Calculated properties

At the r2SCAN level, Ti6O (space group #65) shows an electronic density of states near the Fermi level (within about 0.2 eV) of 0.704 states/eV per atom.
At the r2SCAN level, orthorhombic MgSnN2 shows a stiffness coefficient c11 of 235 GPa, a stiffness coefficient c12 of 99.9 GPa, a stiffness coefficient c13 of 79.7 GPa, a stiffness coefficient c22 of 221 GPa, a stiffness coefficient c23 of 80.8 GPa and a stiffness coefficient c33 of 220 GPa.
At the r2SCAN level, Rb4NaPu3O12 (space group #229) shows an E_hull of 0.0 meV atom⁻¹, an E_coh per atom of 4.88 eV per atom, a ρ_calc of 6.65 g/cc and a heat of formation with spin-orbit effects included of -2.562 eV per atom.
According to HSE06, the scheelite-type BaMoO4(001) surface (6.3 Å film) has a surface ionization potential of 7.9 eV.
At the r2SCAN+rVV10 level, AgCuSnTe3 (space group #11) shows a bulk modulus K of 42 GPa.
At the G0W0 from r2SCAN (with r2SCAN's spin-orbit coupling added) level, AgCdGaTe3 (space group #20) shows a calculated direct QP gap (G₀W₀+SOC) of 1.12 eV and a calculated G0W0+SOC direct–fundamental gap difference of 0.00 eV.
According to r2SCAN, HfNiCuAl (space group F-43m) has a stiffness coefficient c11 of 217 GPa, a stiffness coefficient c12 of 135 GPa and a stiffness coefficient c44 of 78.1 GPa.
According to r2SCAN, TlCoPuS3 (space group P21/m) has a formation energy per atom of -1.1 eV per atom.
According to HSE06, a (10-10) film of Be3N2 (about 7 Å thick, with Mn for the outermost Be) (remark: doubtful: the result may owe much to the strain of another method's geometry) has a calculated band-gap energy of 1.1 eV.
At the r2SCAN+rVV10 shifted to the HSE06 gap level, CaErInCl6 (space group P-31c) shows a real part of the refractive index at 589 nm with the electric field perpendicular to c of 1.84 and a n_c(589 nm) of 1.83.
According to r2SCAN+SOC, CB electrons in SrGaNbO5 (space group #15) has a S (600 K, doping 1e+18 cm⁻³) of -677 uV/K, a S (600 K, doping 1e+19 cm⁻³) of -480 uV/K, a S (600 K, doping 1e+20 cm⁻³) of -294 uV/K and a S (600 K, doping 1e+21 cm⁻³) of -151 uV/K.
At the r2SCAN+rVV10 level, C12H15NO4 (space group #2) shows a nearest-neighbour H–O distance of 1.00 Å, a nearest-neighbour C–H distance of 1.08 Å, a nearest-neighbour O–N distance of 1.23 Å, a nearest-neighbour C–O distance of 1.33 Å and a nearest-neighbour C–C distance of 1.38 Å.
At the r2SCAN+U and HSE06 level, BaTm2NiO5 (space group #62) shows an ε(0) of 16.
At the r2SCAN level, ScZrTi (space group #164) shows a site-resolved magnetic moment (Sc) of 0.39 μ_B and a site-resolved magnetic moment (Zr) of 0.05 μ_B.
At the r2SCAN shifted to the HSE06 gap level, TlBS3 (space group #9) shows a n(0) of 2.43, a high-frequency dielectric constant ε_∞ of 5.90, a refractive index at 589 nm of 2.57, a birefringence Δn at long wavelengths of 0.196, a birefringence value (Δn) at λ = 589 nm of 0.216 and a direct absorption edge (α = 1 μm⁻¹) of 3.02 eV.
According to r2SCAN, ordered CdSiAs1.5P0.5 (space group #5) has a largest longitudinal piezoelectric stress constant of 0.11 C m⁻², a largest longitudinal piezoelectric modulus d of 1.0 pC/N, a maximum shear piezoelectric coefficient d of 3.2 pC/N, a magnitude of the hydrostatic piezoelectric coefficient d_h of 0.3 pC/N, a maximum longitudinal g coefficient of 8.7 mV m/N and a largest squared electromechanical coupling coefficient for thickness vibration of 0.1 %.
According to r2SCAN+rVV10, CaNTe (space group #14) has an E_hull of 102 meV atom⁻¹, an E_coh per atom of 4.37 eV per atom, a ρ_calc of 3.40 g/cc and a heat of formation with spin-orbit effects included of -1.192 eV per atom.
At the GFN1-xTB (tight binding) level, Pb3MgSe2Te2 (space group #160) (remark: without LO-TO splitting) shows a highest optical phonon frequency at Γ of 222 1/cm.
At the r2SCAN+rVV10 shifted to the HSE06 gap level, Ba2AtBr3 (space group #115) shows a real part of the refractive index at 589 nm with the electric field perpendicular to c of 1.90 and a n_c(589 nm) of 1.91.
According to r2SCAN+rVV10, ZnAl2Cl8 (space group #12) has an E_hull of 39 meV atom⁻¹, an E_coh per atom of 3.49 eV per atom and a ρ_calc of 2.41 g/cc.
According to PBEsol, Li4RuH5 (space group #87) has a magnetization M of 0.0 μ_B/atom.
According to r2SCAN, Bi2SiO5 (space group #15) has a high-frequency dielectric constant ε_∞ of 4.58, a phonon contribution to the static permittivity of 31.6, a refraction index of 2.14, a birefringence of 0.099, a normal-incidence reflectance below the band gap of 0.132 and an electronic polarizability of 15.3 Å³ per formula unit.
At the r2SCAN+rVV10 with HSE06 band edges level, the orthorhombic BiVO4(010)/GeAsSe(001) heterojunction shows a valence band offset of the film with respect to the substrate of -1.69 eV.
According to r2SCAN, PdAlCrO6 (space group #102) has a volume of 10 Å³ per atom.